First-principles data

We ran r2SCAN+rVV10 on monoclinic InNa2KCl4 (P2/m) and found that its effective mass of electrons is 0.83 m₀.
When rhombohedral Ga2TlLiCl8 (R-3) is calculated with r2SCAN+rVV10, the effective mass of electrons is 1.40 m₀.